Calculated properties

## LaYIrO5 [P4/m]
r2SCAN results
calculated density: 7.40 g/cm^3
signed distance to the hull of all other phases (positive above): 68 meV atom⁻¹
atomization energy per atom: 6.35 eV atom⁻¹
density of states at the Fermi energy: 0.08 per eV per atom

## cubic YbPd [Pm-3m, No. 221]
r2SCAN results
calculated density: 11.15 g/cm^3
signed distance to the hull of all other phases (positive above): 23 meV atom⁻¹
atomization energy per atom: 3.91 eV atom⁻¹
density of states at the Fermi energy: 2.63 per eV per atom

## trigonal ordered Zn0.5Cd0.5Se [P3m1, No. 156], 3/3 superlattice
PBEsol results
calculated density: 5.522 g/cm^3
average nearest-neighbor distance ⟨dNN⟩: 2.511 Å
lattice parameter a: 4.133 Å
unit-cell edge length c: 20.48 Å
average distance from Zn to its 4 nearest neighbors: 2.483 Å
average distance from Cd to its 4 nearest neighbors: 2.604 Å

## monoclinic Ag2TaSbO6 [C2/m, No. 12]
r2SCAN results
calculated density: 7.18 g/cm^3
signed distance to the hull of all other phases (positive above): 26 meV atom⁻¹
atomization energy per atom: 4.99 eV atom⁻¹

## orthorhombic ordered CoSe0.5S1.5 [P212121, No. 19]
r2SCAN results
calculated density: 5.41 g/cm^3
atomization energy per atom: 3.88 eV atom⁻¹
density of states at the Fermi energy: 0.283 per eV per atom

## rhombohedral Y16Zr15SnO56 [R-3m, No. 166]
r2SCAN results
calculated density: 5.48 g/cm^3
signed distance to the hull of all other phases (positive above): 52 meV atom⁻¹
atomization energy per atom: 7.27 eV atom⁻¹

## Y3BiSb2 [Immm]
r2SCAN results
calculated density: 6.53 g/cm^3
signed distance to the hull of all other phases (positive above): 2 meV atom⁻¹
atomization energy per atom: 4.60 eV atom⁻¹
density of states at the Fermi energy: 0.11 per eV per atom

## tetragonal Cs15V(PO4)4Se4 [I-4, No. 82]
r2SCAN results
calculated density: 4.31 g/cm^3
atomization energy per atom: 4.18 eV atom⁻¹

## WMo2O6 [P42/mnm]
r2SCAN results
calculated density: 7.83 g/cm^3
signed distance to the hull of all other phases (positive above): 61 meV atom⁻¹
atomization energy per atom: 6.08 eV atom⁻¹

## tetragonal LiIn2Bi [P4/mmm, No. 123]
r2SCAN results
calculated density: 7.35 g/cm^3
atomization energy per atom: 2.34 eV atom⁻¹
density of states at the Fermi energy: 0.409 per eV per atom

## monoclinic ordered CdSnAs1.5P0.5 [C2, No. 5]
r2SCAN+rVV10 results
calculated density: 5.47 g/cm^3
signed distance to the hull of all other phases (positive above): 2 meV atom⁻¹
atomization energy per atom: 2.96 eV atom⁻¹

## ScMgZrTi [P4mm]
r2SCAN results
calculated density: 3.95 g/cm^3

## tetragonal Sr5Ga2Ge [I4/mcm, No. 140]
r2SCAN results
calculated density: 3.96 g/cm^3
signed distance to the hull of all other phases (positive above): 39 meV atom⁻¹
atomization energy per atom: 2.78 eV atom⁻¹
density of states at the Fermi energy: 0.48 per eV per atom

## hexagonal Ti16Ga7C8Cl [P-6m2, No. 187]
PBEsol results
calculated density: 5.43 g/cm^3
signed distance to the hull of all other phases (positive above): 18 meV atom⁻¹
density of states at the Fermi energy: 0.37 per eV per atom

## monoclinic Sr2V3O9 [Cc, No. 9]
r2SCAN+U results
calculated density: 4.23 g/cm^3
signed distance to the hull of all other phases (positive above): -6 meV atom⁻¹

## Ge0.19Sb0.22Se0.59 glass
a learned potential results
mass density (ρ): 4.739 g/cm^3
atomic density (N): 32.736 atoms/nm³
average CN: 2.707